Simulation summary

According to r2SCAN, Mg2GePbP4 [I-4] has a unit cell volume of 386.1 Å³ and a number of atoms in the cell of 16.
At the r2SCAN level, rhombohedral PdAl4Si [R-3m] shows a unit-cell volume (hexagonal axes) of 314.6 Å³, a number of formula units Z of 3 and a volume per atom of 17.48 Å³.
At the MACE-MPA-0 (machine-learned potential) level, monoclinic PdCo2IrSi8 [P2/m] shows a unit-cell volume of 172.1 Å³ and a number of formula units Z of 1.
At the PBE level, cubic PtIrSi [F-43m] shows a volume of the conventional unit cell (Z = 4) of 183.7 Å³ and a volume per atom of 15.31 Å³.
At the PBEsol level, Pb4Sn4SeTe7 [R3m] shows a cell volume V (hexagonal axes) of 1518 Å³, a number of formula units Z of 3 and a volume per atom of 31.62 Å³.
According to vdW-DF, trigonal Ga3PAs2 [P-3m1] has a cell volume V (6 atoms) of 123.7 Å³ and a volume per atom of 20.62 Å³.
According to HSE06, trigonal CdBeZn2S4 [P3m1] has a unit cell volume (Z = 1) of 158.4 Å³ and a volume per atom of 19.81 Å³.
According to r²SCAN+rVV10, orthorhombic Ti2PtPd [Cmmm] has a volume of the conventional unit cell of 121.5 Å³ and a number of atoms in the cell of 8.